When AgCuFe2Pd6 in Cm is calculated with PET-OMat-S (machine-learned potential), the unit cell volume is 293.6 Å³, the number of formula units Z is 2 and the volume per atom is 14.68 Å³.

When AlB2-type ScB2 in P6/mmm is calculated with PET-OMAD-S (machine-learned potential), the unit-cell volume (Z = 1) is 29.48 Å³.

We ran PET-OMAD-S (machine-learned potential) on K2NiF4-type O4SnSr2 in I4/mmm and found that its unit cell volume is 206.2 Å³ and its number of atoms in the cell is 14.

We ran GFN1-xTB (tight binding) on anatase O2Ti in I41/amd and found that its conventional cell volume (12 atoms) is 122.1 Å³.

We ran r²SCAN on Li5Ni3Si4 in P-3m1 and found that its unit-cell volume (12 atoms) is 139.2 Å³.

We ran r²SCAN on Ag2FLiO4S in P-42m and found that its unit cell volume (9 atoms) is 115.4 Å³.

We ran r²SCAN on OsP2RhSr in P3221 and found that its unit-cell volume is 276.0 Å³ and its number of atoms in the cell is 15.

When Ge3PbSe2Te2 in Cm is calculated with PET-OMat-S (machine-learned potential), the unit cell volume (Z = 2) is 449.8 Å³ and the volume per atom is 28.11 Å³.

When Se3SnTeZr in P3m1 is calculated with LDA, the cell volume V (Z = 1) is 150.5 Å³.

We ran GGA-PBEsol on AlPt2Zr in P63/mmc and found that its unit cell volume (8 atoms) is 135.1 Å³ and its volume per atom is 16.89 Å³.

When MgO4W in C2/m is calculated with r2SCAN+U, the unit cell volume is 606.7 Å³ and the number of atoms in the cell is 48.

When MoNiSi in Pnma is calculated with r²SCAN, the volume of the unit cell is 150.6 Å³ and the number of formula units Z is 4.

When Cs4GaI5 in I4 is calculated with r2SCAN+rVV10, the volume of the conventional unit cell (Z = 2) is 1046 Å³.

We ran PET-OMat-S (machine-learned potential) on Ni7PtSi4 in I-42m and found that its cell volume (24 atoms) is 309.6 Å³.

We ran RPBE on CdMgO6Sn2 in R3 and found that its unit-cell volume (hexagonal axes, 30 atoms) is 387.6 Å³.

We ran rVV10 on Sb2SnSe5 in P1 and found that its conventional cell volume is 266.1 Å³ and its number of atoms in the cell is 8.

When BaCu2SiSe4 in I222 is calculated with GGA-PBEsol, the volume of the unit cell (16 atoms) is 387.5 Å³.

We ran OFR2 on cubic GeMg2 and found that its unit cell volume (Z = 4) is 252.1 Å³.

When Cd2PI in P212121 is calculated with r²SCAN, the unit cell volume is 534.9 Å³, the number of formula units Z is 4 and the volume per atom is 33.43 Å³.

We ran r²SCAN on AlO8RbSe2 in P-3 and found that its unit cell volume is 178.7 Å³ and its number of atoms in the cell is 12.

When K2SrCu2Ge2Se6 in C2 is calculated with r²SCAN, the unit cell volume is 737.6 Å³, the number of formula units Z is 2 and the volume per atom is 28.37 Å³.

When ruarsite (AsRuS) is calculated with GGA-PBEsol, the conventional cell volume is 190.9 Å³ and the number of formula units Z is 4.

We ran GGA-PBEsol on In3O6Ti in R3 and found that its volume of the unit cell (hexagonal axes, Z = 3) is 368.1 Å³.

When Ir2La4Te in R-3m is calculated with r2SCAN+D4, the unit cell volume (hexagonal axes) is 661.7 Å³, the number of atoms in the cell is 21 and the volume per atom is 31.51 Å³.

When CGe2 in Fd-3m is calculated with GFN1-xTB (tight binding), the unit cell volume is 730.7 Å³ and the number of formula units Z is 16.

We ran SCAN on AlHfIrMg in F-43m and found that its unit cell volume (Z = 4) is 254.2 Å³.

When 2H-Au is calculated with CHGNet 0.3.0 (machine-learned potential), the cell volume V is 36.28 Å³ and the number of atoms in the cell is 2.

When nitratine (NNaO3) in R-3c is calculated with GGA-PBEsol, the cell volume (hexagonal axes) is 372.2 Å³ and the number of formula units Z is 6.

When GaAlP2 in P-4m2 is calculated with GFN1-xTB (tight binding), the volume of the unit cell is 87.69 Å³ and the number of formula units Z is 1.

When FeSb2 in Pnnm is calculated with r2SCAN+rVV10, the cell volume V is 124.6 Å³ and the number of atoms in the cell is 6.

We ran LDA on Se4SnTi in P-3m1 and found that its unit cell volume (6 atoms) is 135.2 Å³.

When BGa7Gd8O24 in P-1 is calculated with r²SCAN, the cell volume V (Z = 1) is 452.0 Å³.